[r²SCAN-L] Nb4VCN4 (P-6m2, no. 187): heat of formation = -1.1 eV per atom
[optB88-vdW] SrCuBi (P63/mmc): heat of formation = -0.6 eV per atom
[r²SCAN+U] Mn2HF3 (C222, no. 21): heat of formation = -2.1 eV per atom
[r²SCAN] Sr4Ta2O9 (Pbcn, no. 60): heat of formation = -3.2 eV per atom
[r²SCAN] PtAlNbO6 (P312): heat of formation = -2.1 eV per atom
[r²SCAN] Ag2HgSnS3Te (Cm, no. 8): heat of formation = -0.3 eV per atom
[GGA-PBEsol] CdAlPS (R3m, no. 160): heat of formation = -0.6 eV per atom
[r²SCAN] NiPtAl2O8 (Pmmm): heat of formation = -1.6 eV per atom